{"compound": "Pb2SnTiO6", "space_group": "Pmm2", "method": "PBE", "volume of the conventional unit cell [Å³]": 148.8, "number of atoms in the cell": 10}
{"compound": "Ni2Ti2GeSi", "space_group": "#31", "method": "LDA", "cell volume V [Å³]": 154.0, "number of atoms in the cell": 12}
{"compound": "Rb2Sn2Cl5Br", "space_group": "Cmmm", "method": "LDA", "volume of the unit cell [Å³]": 654.0, "number of atoms in the cell": 20}
{"compound": "Ag3SbS2TeSe", "space_group": "#1", "method": "PBEsol", "unit cell volume [Å³]": 205.5, "number of formula units Z": 1}
{"compound": "thorium bismuth nitride ThBi3N", "space_group": "#11", "method": "r2SCAN+rVV10", "unit cell volume [Å³]": 574.4, "number of atoms in the cell": 20, "volume per atom [Å³]": 28.72}
{"compound": "In4GaP4Bi", "space_group": "Imm2", "method": "PBEsol", "unit cell volume (20 atoms) [Å³]": 528.1}
{"compound": "La-Y-Ir compound LaYIr4", "space_group": "#216", "method": "SevenNet-0 (machine-learned potential)", "unit cell volume [Å³]": 452.8, "number of formula units Z": 4}
{"compound": "CO14", "space_group": "R-3m", "method": "r2SCAN+D3(BJ)", "remark": "doubtful: two programs disagree under rVV10", "unit-cell volume (hexagonal axes, 45 atoms) [Å³]": 557.8}
{"compound": "YAlI4", "space_group": "C2/m", "method": "rVV10", "unit-cell volume (Z = 2) [Å³]": 486.0}
{"compound": "AlHf4B2Te", "space_group": "#187", "method": "TM", "unit cell volume (Z = 1) [Å³]": 142.6}
{"compound": "yttrium oxide", "space_group": "#167", "method": "r2SCAN+rVV10", "cell volume V (hexagonal axes, 30 atoms) [Å³]": 433.8}
{"compound": "LiMnPO4·3H2O", "space_group": "P31c", "method": "r2SCAN+U+rVV10", "cell volume [Å³]": 254.4, "number of atoms in the cell": 32}
{"compound": "ZnCd2Se3", "space_group": "P3m1", "method": "HSE06", "cell volume V [Å³]": 324.0, "number of atoms in the cell": 12, "volume per atom [Å³]": 27.00}
{"compound": "Bi2Sb2STeSe4", "space_group": "#6", "method": "PBE+D3(BJ)", "volume of the conventional unit cell [Å³]": 278.0, "number of formula units Z": 1}
{"compound": "Mn-Fe-Co-Ni compound MnFeCoNi", "space_group": "#119", "method": "MEAM (force field)", "conventional cell volume [Å³]": 92.07, "number of atoms in the cell": 8}
{"compound": "strontium gallium oxide Sr3Ga2O6", "space_group": "#139", "method": "SCAN+rVV10", "cell volume V (22 atoms) [Å³]": 297.4}